Calculated properties

When Rh$_3$WMg$_2$ (space group P4/mmm, no. 123) is calculated with GGA-PBEsol, the lowest zone-centre optic mode frequency (negative when imaginary) is 92.41 cm^-1. We ran GGA-PBEsol on BaSI (space group C2/m, no. 12) and found that its lowest zone-centre optic mode frequency (negative when imaginary) is 46.23 cm^-1. When TiNaKRbOF$_5$ (space group Imm2, no. 44) is calculated with HSE, the lowest zone-centre optic mode frequency (negative when imaginary) is 44.11 cm^-1. When Ca$_3$SeTe$_2$ (space group P-3m1, no. 164) is calculated with AM05, the lowest zone-centre optic mode frequency (negative when imaginary) is 73.42 cm^-1.